At the r2SCAN+rVV10 level, orthorhombic PuLiRbTe3 in Cmcm, no. 63 shows a total spin moment per formula unit of 0.00 μB.
According to r2SCAN+rVV10, rhombohedral PtIrBa3 in R-3m, no. 166 has a total spin moment per formula unit of 0.58 μB.
At the GGA-PBEsol level, orthorhombic Mn2MgSe3 in Cmcm, no. 63 shows a total spin moment per formula unit of 0.00 μB.
According to r2SCAN+rVV10, tetragonal GeAsTe2 in P4/mmm, no. 123 has a total spin moment per formula unit of 0.00 μB.
According to r2SCAN+U, triclinic Fe2CaNaSi4O12 in P1, no. 1 has a total spin moment per formula unit of 0.00 μB.
According to r²SCAN, FePS in P21/c has a total spin moment per formula unit of 0.00 μB.
At the r²SCAN level, tetragonal CoCaSi in P4/nmm, no. 129 shows a total spin moment per formula unit of 0.00 μB.
At the r2SCAN+rVV10 level, rhombohedral Cu3KS2 in R-3m, no. 166 shows a total spin moment per formula unit of 0.00 μB.
According to r²SCAN, NdCuSi in P4/nmm (remark: another spin order may be lower) has a total spin moment per formula unit of 3.24 μB.
At the r2SCAN+rVV10 level, cubic AgTe3 in Im-3m, no. 229 shows a total spin moment per formula unit of 0.00 μB.
According to r²SCAN, monoclinic BeAg2GeO4 in Pc, no. 7 has a total spin moment per formula unit of 0.00 μB.
According to r²SCAN, rhombohedral W2ZrBa4O12 in R-3m, no. 166 has a total spin moment per formula unit of 0.00 μB.
At the r²SCAN level, stannite SnMnCu2S4 shows a total spin moment per formula unit of 0.00 μB.
According to GGA-PBEsol, cubic U2RbKO6 in Fm-3m, no. 225 (remark: other calculations of this phase find no net moment) has a total spin moment per formula unit of 2.0 μB.
According to GGA-PBE, CoRhAl2 in P4/mmm has a total spin moment per formula unit of 0.25 μB.
At the r²SCAN level, monoclinic Na2CaO4 in C2/c, no. 15 shows a total spin moment per formula unit of 0.00 μB.
According to HSEsol, monoclinic Al7NiAg7SiTe16 in P2, no. 3 has a total spin moment per formula unit of 1.00 μB.
At the r2SCAN+U level, orthorhombic Ta2CuO6 in Pbcn, no. 60 shows a total spin moment per formula unit of 0.00 μB.
At the r2SCAN+rVV10 level, rhombohedral Au3Cs3SbAs in R3m, no. 160 shows a total spin moment per formula unit of 0.00 μB.
At the r2SCAN+rVV10 level, Mg2HgCdSe4 in Pmn21 shows a total spin moment per formula unit of 0.00 μB.
According to r2SCAN+rVV10, orthorhombic ThLa2Te3 in Immm, no. 71 has a total spin moment per formula unit of 0.00 μB.
At the GGA-PBE level, tetragonal In3ScY2 in P4/mmm, no. 123 shows a total spin moment per formula unit of 0.00 μB.
At the r²SCAN level, Ti3P-type Nb3Si in P42/n, no. 86 shows a total spin moment per formula unit of 0.00 μB.
At the r²SCAN level, Ti4Ni15Ga in P4/mmm shows a total spin moment per formula unit of 0.22 μB.